DFT results

- RbInBr2 [Pnma]: HSE06+D3 volume of the conventional unit cell (16 atoms) 573.3 Å³
- CrB-type YGe [Cmcm]: r²SCAN+D3(BJ) cell volume V (Z = 4) 179.0 Å³